[DFT (PBE)] tetragonal SnGe2 (I4/mmm): cell volume = 132.2 Å³, number of formula units Z = 2
[PET-OMat-S+D3(BJ) (machine-learned potential)] tetragonal Hf4Pt4TlInSb2 (I-4): cell volume = 506.6 Å³, number of atoms in the cell = 24
[r2SCAN meta-GGA] cubic TiVFeSb (F-43m): cell volume (16 atoms) = 245.4 Å³
[DFT (PBEsol)] tetragonal CePt2Si2 (P4/nmm): cell volume (10 atoms) = 172.4 Å³
[r2SCAN+rVV10] tetragonal GdOI (P4/nmm): cell volume = 144.5 Å³, number of formula units Z = 2, volume per atom = 24.08 Å³
[DFT (PBEsol)] tetragonal Fe2Pd3Ag (P4/mmm): cell volume = 83.97 Å³, number of atoms in the cell = 6, volume per atom = 14.00 Å³
[DFT (PBEsol)] monoclinic Y3Sc5C2N2S4 (Cm): cell volume (Z = 2) = 501.2 Å³, volume per atom = 15.66 Å³
[r2SCAN+D4+SOC] InAl3As4 (I-42m): cell volume (16 atoms) = 381.9 Å³